InGaS2Se [No. 36], 2D sheet, 1 layer
functional: r²SCAN+D3(BJ)-ATM
cleaving energy: 0.24 J/m2

Sm2ReO5 [No. 85]
functional: r2SCAN
one-dimensional rms displacement of Sm atoms at 298 K: 0.066 angstrom
one-dimensional rms displacement of Re atoms at 298 K: 0.058 angstrom
one-dimensional rms displacement of O atoms at 298 K: 0.080 angstrom